DFT results

| formula | case | theory | remark | result |
|---|---|---|---|---|
| Co in place of Ti at the interface of C54-TiSi2(010) on Si(001) | 1.35×10¹⁴ per cm² | HSE06 | another sort of site lies lower; the contact is strongly strained; an idealized interface; the same calculation in r2SCAN failed its lab check | segregation energy (from the interior of C54-TiSi2) -1.38 eV |
| Er in place of Co at the interface of CoSi2(001) on Si(001), sevenfold | 1.69×10¹⁴ per cm² | r²SCAN | another sort of site lies lower; the contact is strongly strained; a lone dopant may differ; an idealized interface; this method failed its lab check | segregation energy (from the interior of CoSi2) -4.29 eV |
| Se impurity on a mixed (Ge,Si) site at the interface between CoSi2(001) and Si0.5Ge0.5(001) | incorporated dose: 0.81x10^14 at/cm2 | r²SCAN | the contact is strongly strained; an idealized interface; this method failed its lab check | segregation energy (from the interior of Si0.5Ge0.5) -1.38 eV; segregation energy (from the interior of CoSi2) -0.92 eV |